Formula & Space group & Case & Theory & Remark & Result \\
\hline
NiPt$_{3}$Zn & No. 12 & - & r2SCAN meta-GGA & - & average partial charge on nickel by Bader partitioning 0.40 e; average partial charge on platinum by Bader partitioning -0.36 e; average partial charge on zinc by Bader partitioning 0.67 e \\
CdInSbTe & No. 160 & V$_{\mathrm{Sb}}$, at the allowed chemical potentials that minimize its formation energy & r2SCAN+rVV10 with HSE06 band edges & further charges may be stable & charge-state +3 formation energy (E$_{F}$ at the VB maximum) 1.79 eV; charge-state +2 formation energy (E$_{F}$ at the VB maximum) 2.03 eV; charge-state +1 formation energy (E$_{F}$ at the VB maximum) 1.70 eV; charge-state 0 formation energy (E$_{F}$ at the VB maximum) 2.29 eV; charge-state -1 formation energy (E$_{F}$ at the VB maximum) 2.38 eV; charge-state -2 formation energy (E$_{F}$ at the VB maximum) 3.64 eV \\
Pb2CuO2IBr & Cm & - & r2SCAN+rVV10 & - & energy above the hull (EAH) 43 meV/atom; crystal binding energy relative to isolated atoms 3.68 eV per atom; theoretical density 7.70 g cm⁻³; ΔH$_{f}$ (incl. SOC) -0.894 eV per atom \\
SrAgSn & No. 44 & - & r2SCAN meta-GGA & - & stiffness coefficient c$_{44}$ 24.2 GPa; stiffness coefficient c$_{55}$ 39.1 GPa; stiffness coefficient c$_{66}$ 23.2 GPa \\
LaZn4Si3 & P4/mmm & - & HSE06 hybrid DFT & - & N(E) within ~0.2 eV of E$_{F}$ 0.186 states/eV per atom \\
TlInTe & P21/c & - & r2SCAN+rVV10 & - & heat of formation -0.30 eV per atom \\
Ba2Ca2Cu3HgO8 & P4/mmm & at 300 K & r2SCAN meta-GGA & - & median group velocity of heat-carrying phonons along the direction of highest thermal conductivity 2.1 km/s; median lifetime of heat-carrying phonons along the direction of highest thermal conductivity 2.4 ps \\
YSc$_{2}$InN$_{4}$ & No. 139 & ε_[110] = +1%, uniaxial & r2SCAN meta-GGA & - & lattice parameter a 4.695 Å; lattice parameter c 9.236 Å; theoretical density 5.705 g cm⁻³; average nearest-neighbour interatomic distance 2.306 Å; shortest Sc–X distance (X in the first shell) 2.309 Å; longest Sc bond length in the first coordination shell 2.347 Å \\
YHf2 & R-3m & - & r2SCAN meta-GGA & - & phonon-induced electrical resistivity parallel to the basal plane at room temperature 78.51 μΩ-cm; phonon-limited electrical resistivity ρ$_{c}$ at room temperature 93.37 μΩ-cm; electron-phonon coupling parameter 0.893; electron MFP at room temperature 2.485 nm \\
La$_{6}$Ir$_{3}$Se & No. 11 & - & r2SCAN meta-GGA & - & 5d orbital population per La atom (occupied states) 2.1; occupied La 5d band center relative to the Fermi level -2.38 eV; 4f orbital population per La atom (occupied states) 0.2; occupied La 4f band center relative to the Fermi level -2.41 eV; 5d orbital population per Ir atom (occupied states) 8.0; occupied Ir 5d band center relative to the Fermi level -2.78 eV \\
Ba$_{4}$SrO$_{5}$ & No. 87 & sheared by +1.12% between the [110] and [001] axes & AK13 & - & theoretical minimum direct energy gap 3.666 eV \\
FeRh$_{4}$Zn$_{2}$Sn & No. 123 & - & r2SCAN meta-GGA & - & d ln μ/d ln V of the magnetic moment μ 0.33; K 201 GPa \\
CeY2N3 & P-3m1 & - & r2SCAN meta-GGA & - & 5d orbital population per Ce atom (occupied states) 1.6; occupied Ce 5d band center relative to the Fermi level -3.17 eV; 4f orbital population per Ce atom (occupied states) 1.0; occupied Ce 4f band center relative to the Fermi level -1.16 eV; 4d orbital population per Y atom (occupied states) 1.4; occupied Y 4d band center relative to the Fermi level -3.03 eV \\
NaMoCl$_{6}$ & No. 84 & - & r2SCAN+U+rVV10 & - & energy offset ΔE to the next same-spin valence band 0.00 eV \\
CaTa$_{4}$N$_{3}$ & No. 166 & - & r2SCAN meta-GGA & - & modulus of rigidity (G) 140 GPa; elastic modulus (E) 354 GPa \\
Y$_{2}$NpS$_{3}$ & No. 164 & - & r2SCAN meta-GGA & - & average volume per atom 21.5 Å³/atom \\
CoPt$_{4}$Ni & No. 123 & ε_[100] = +0.75%, uniaxial & DFT-LDA & - & magnetization M 0.61 μ_B/atom \\
BaSnTe$_{3}$ & No. 12 & - & r2SCAN + spin-orbit coupling & - & valence-band spin splitting Δ$_{v}$ 0.00 meV; spin-splitting coefficient α$_{VB}$ 0.00 eV Å; spin splitting of the conduction band 0.00 meV; k-linear conduction-band spin-splitting coefficient 0.00 eV Å \\
EuMgZn & No. 189 & 151Eu Mössbauer spectrum & r2SCAN meta-GGA & - & δ(Eu) relative to EuF$_{3}$ -7.3 mm/s; europium nuclear quadrupole coupling e²Qq 4.20 mm/s; electric field gradient V$_{zz}$ at Eu 3.34 ×10²¹ V/m²; electric field gradient asymmetry η at the europium nucleus 0.62 \\
BaLaSi & No. 62 & - & r2SCAN meta-GGA & - & ω$_{p}$ 1.52 eV; v$_{F}$,rms 2.41 ×10⁵ m/s; ρ$_{0λ}$ product 55.6 ×10⁻¹⁶ Ω m²; minimum plasma frequency 1.42 eV; largest principal value of ω$_{p}$ 1.66 eV; best-axis ρλ 47.4 ×10⁻¹⁶ Ω m² \\
GeSi2Se6 & C2/c & - & r2SCAN and r2SCAN+rVV10 & - & static dielectric constant 9.3 \\
Ti2ZrVGe2 & P-4m2 & - & PET-MAD-S 1.6 (machine-learned potential) & - & minimum optical phonon frequency ω$_{min}$ at the Γ point (imaginary modes negative) 109.7 cm^-1 \\
Y2Be2ZrO7 & C2/c & - & r2SCAN meta-GGA & - & bulk modulus B$_{0}$ 159 GPa \\
Tl3Sc3US8 & R-3m & - & HSE06 hybrid DFT & - & theoretical bandgap 1.58 eV \\